{"compound": "Gd3ZnO", "space_group": "Pm-3m", "system": "(100) surface, ending in Gd2O over GdZn and, on the other side, ending in GdZn over Gd2O", "method": "r²SCAN", "avg. surface energy γ_s [J m⁻²]": 0.97, "mean tensile surface stress averaged over in-plane directions [N/m]": 0.9}
{"compound": "CaRu2GeP", "space_group": "I4mm", "system": "(001) surface, ending in P over 2 Ru and, on the other side, ending in Ca over Ge", "method": "r²SCAN", "avg. surface energy γ_s [J m⁻²]": 1.05, "mean tensile surface stress averaged over in-plane directions [N/m]": 0.3}
{"compound": "ordered Ga0.25Al0.75N(0 1 1)", "space_group": "Pm, no. 6", "system": "outermost layer Al2N2, subsurface GaAlN2 and, on the other side, outermost layer GaAlN2, subsurface Al2N2", "method": "r²SCAN", "avg. surface energy γ_s [J m⁻²]": 2.27, "occupied surface-state level above the bulk VBM [eV]": 0.41, "unoccupied surface-state position below the conduction band edge [eV]": 0.85, "mean tensile surface stress averaged over in-plane directions [N/m]": -1.7}
{"compound": "Zr3GaN", "space_group": "Cmcm", "system": "(001) surface, ending in Zr over N and, on the other side, ending in ZrGa over Zr", "method": "r²SCAN", "avg. surface energy γ_s [J m⁻²]": 2.07, "mean tensile surface stress averaged over in-plane directions [N/m]": 3.0}
{"compound": "GaLa3O(1 0 0)", "space_group": "Pm-3m, no. 221", "system": "outermost layer LaGa, subsurface La2O and, on the other side, outermost layer La2O, subsurface LaGa", "method": "r2SCAN+rVV10", "avg. surface energy γ_s [J m⁻²]": 1.01, "mean tensile surface stress averaged over in-plane directions [N/m]": 1.2}
{"compound": "Al2Cu2Ni2TiZr(1 0 1)", "space_group": "P-4m2, no. 115", "system": "outermost layer a half-occupied layer of Cu, subsurface ZrTi and, on the other side, outermost layer a half-occupied layer of Cu, subsurface Cu and 2 Al", "method": "r²SCAN", "avg. surface energy γ_s [J m⁻²]": 2.10, "mean tensile surface stress averaged over in-plane directions [N/m]": 2.9}
{"compound": "SnCdCuAgSe4(1 1 0)", "space_group": "I-4, no. 82", "system": "outermost layer CuSnSe2, subsurface Se and, on the other side, outermost layer Se, subsurface AgCd", "method": "r2SCAN+rVV10", "avg. surface energy γ_s [J m⁻²]": 0.53, "mean tensile surface stress averaged over in-plane directions [N/m]": 0.3}
{"compound": "sulvanite copper niobium selenide(1 1 1)", "system": "outermost layer Nb, subsurface 4 Se and, on the other side, outermost layer 3 Cu, subsurface 4 Se", "method": "r²SCAN", "avg. surface energy γ_s [J m⁻²]": 0.65, "mean tensile surface stress averaged over in-plane directions [N/m]": 0.3}
{"compound": "Ni2La3P2N3(0 0 1)", "space_group": "I4/mmm, no. 139", "system": "outermost layer N, subsurface La and, on the other side, outermost layer LaN, subsurface N", "method": "r²SCAN", "avg. surface energy γ_s [J m⁻²]": 0.89, "mean tensile surface stress averaged over in-plane directions [N/m]": 2.3}
{"compound": "Ga5FeHf(0 0 1)", "space_group": "P4/mmm, no. 123", "system": "outermost layer 2 Ga, subsurface Fe and, on the other side, outermost layer HfGa, subsurface 2 Ga", "method": "r²SCAN", "avg. surface energy γ_s [J m⁻²]": 1.26, "mean tensile surface stress averaged over in-plane directions [N/m]": 1.8}
{"compound": "Ti4C3O(0 1 0)", "space_group": "Cmmm, no. 65", "system": "outermost layer Ti2C2, subsurface Ti2CO and, on the other side, outermost layer Ti2CO, subsurface Ti2C2", "method": "r²SCAN", "avg. surface energy γ_s [J m⁻²]": 1.64, "mean tensile surface stress averaged over in-plane directions [N/m]": 3.5}